Calculated properties

We ran r²SCAN on AuBaO2 in P6_3/mmc and found that its ω_p is 1.95 eV, its √⟨v_F²⟩ is 1.88 ×10⁵ m/s, its ρλ is 26.9 ×10⁻¹⁶ Ω m², its minimum plasma energy ħω_p is 1.10 eV, its maximum plasma frequency is 2.99 eV and its ρ_0λ along the best axis is 12.5 ×10⁻¹⁶ Ω m².
When Pnnm NiSb2(110) on R-3m KNdTe2(0001) is calculated with r²SCAN+rVV10, the shortest interfacial contact distance is 3.35 angstrom and the interfacial dipole shift is 2.41 eV.
When positive charge carriers (holes) in indium trinitrate (In(NO3)3) in Cc is calculated with r²SCAN with spin–orbit coupling (remark: The holes are so heavy that they may hop rather than move in bands, which the calculation assumes), the S (300 K, doping 1e+18 cm⁻³) is 742 uV/K, the S (300 K, doping 1e+19 cm⁻³) is 543 uV/K, the S (300 K, doping 1e+20 cm⁻³) is 344 uV/K and the S (300 K, doping 1e+21 cm⁻³) is 133 uV/K.
We ran r²SCAN on PdRh2Ta in P4/mmm and found that its main component V_zz of the EFG tensor at Pd is -4.00 ×10²¹ V/m², its asymmetry parameter η of the Pd EFG tensor is 0.00, its unsigned quadrupole coupling constant (QCC) of Pd is 63.8 MHz and its maximum palladium nuclear quadrupole resonance (NQR) frequency is 19.1 MHz.
We ran r²SCAN with spin–orbit coupling on CB electrons in AgSrSF in P4/nmm and found that its S (600 K, doping 1e+18 cm⁻³) is -466 uV/K, its S (600 K, doping 1e+19 cm⁻³) is -272 uV/K and its S (600 K, doping 1e+20 cm⁻³) is -108 uV/K.
We ran r²SCAN+U on Cr2F7 in Imma and found that its formation energy is -2.78 eV per atom.
We ran r²SCAN+rVV10 on RuRbCs2Cl6 in Fm-3m and found that its magnetic moment on the ruthenium atom is 0.74 Bohr magnetons.
When Pd4Nb5P4(001) in I4/m (terminated by Pd4Nb5P4 over Pd4Nb5P4) is calculated with r²SCAN, the work function Φ is 4.20 eV.
When LaAuTe2 in P-421m is calculated with r²SCAN+rVV10, the occupied Te 5s band center relative to the valence band maximum is -10.71 eV, the Te 5p PDOS per atom integrated over occupied states is 4.5 and the occupied Te 5p band center relative to the valence band maximum is -2.29 eV.
We ran r²SCAN on YNiAl2 in Cmcm and found that its main component V_zz of the EFG tensor at Al is 2.22 ×10²¹ V/m², its asymmetry parameter η of the Al EFG tensor is 0.15, its unsigned quadrupole coupling constant (QCC) of Al is 7.86 MHz and its maximum aluminum nuclear quadrupole resonance (NQR) frequency is 2.35 MHz.
When Nb4Sr5O15 in P-3m1 is calculated with r²SCAN, the shortest Nb–O distance is 1.85 angstrom and the shortest Sr–O distance is 2.54 angstrom.
When Sr4AsBiO in I4mm (on the lattice of Sr4SbBiO) is calculated with r²SCAN+D3(BJ)-ATM, the lowest zone-center optical phonon frequency (negative if imaginary) is 59.87 cm-1, the average electronic part of the relative permittivity is 7.368 and the isotropically averaged refractive index n(λ → ∞) is 2.715.